r2SCAN meta-GGA run on NaPdSn [Pnma, #62] finished: modulus of rigidity (G) = 18 GPa, modulus of elasticity = 50 GPa
r²SCAN+rVV10 shifted to the HSE06 gap run on C9H12N4S [P-1, #2] finished: photon energy at which the direct absorption coefficient reaches 1 μm⁻¹ = 3.22 eV, computed absorption onset energy minus bandgap = 0.03 eV, photon energy at which the direct absorption coefficient reaches 10 μm⁻¹ = 3.41 eV, α_dir(589 nm) = 0.00 per μm, ideal PCE at 0.5 μm absorber thickness (direct transitions only) = 2.5 %
MS1 run on MoGe2 [P6_222, #180] finished: heat of formation = -0.18 eV atom⁻¹
r2SCAN meta-GGA run on SrPdZn [P-6m2, #187] finished: spectral width of the indefinite-permittivity range = 0.00 eV, interband ε_2 averaged over 800–2500 nm = 18
r2SCAN meta-GGA run on Fe3Si4 (010) surface [C2/m, #12], top layer Fe3Si4, then Fe3Si4 finished: directionally averaged tensile surface stress = 1.6 N/m
r2SCAN meta-GGA run on ZrNiAuAl [P6_3mc, #186] finished: absolute value of the nuclear quadrupole coupling constant of nickel = 3.38 MHz, Ni NQR frequency ν_NQR (highest line) = 1.69 MHz, EFG V_zz (Al) = 3.89 ×10²¹ V/m², asymmetry parameter η of the Al EFG tensor = 0.00, absolute value of the nuclear quadrupole coupling constant of aluminum = 13.8 MHz, Al NQR frequency ν_NQR (highest line) = 4.14 MHz
r²SCAN with spin–orbit coupling run on Sr3GeS4 [Pmn2_1, #31], electrons in the conduction band finished: maximum power factor per unit relaxation time (PF/τ) at 300 K = 9.3 ×10¹⁰ W/(m K² s), maximum power factor per unit relaxation time (PF/τ) at 600 K = 27 ×10¹⁰ W/(m K² s), maximum power factor per unit relaxation time (PF/τ) at 900 K = 52 ×10¹⁰ W/(m K² s)
r2SCAN meta-GGA run on Ta4Mo5 [I4/mmm, #139] finished: spectral reflectance R(λ) at 450 nm = 58 %, spectral reflectance R(λ) at 550 nm = 56 %, spectral reflectance R(λ) at 633 nm = 60 %, spectral reflectance R(λ) at 650 nm = 61 %
r2SCAN meta-GGA run on ScPdAu4 (010) surface [C2/m, #12], d_slab = 12.9 Å finished: work function = 4.79 eV
r2SCAN meta-GGA run on Ba2Zn2GeSi [P-6m2, #187] finished: ρ × λ (worst axis) = 153 ×10⁻¹⁶ Ω m²
MACE-MPA-0 (machine-learned potential) run on Sc2HfO2 [Immm, #71], fixed Sc2HfN2 cell finished: lowest Γ-point phonon frequency excluding acoustic modes (imaginary reported as negative) = 130.7 1/cm
r²SCAN+rVV10 run on TlOsOBr4 [C2/m, #12] finished: ε_2 at 3 eV excluding the intraband (Drude) term = 1.1, ε_2 at 5 eV excluding the intraband (Drude) term = 5.9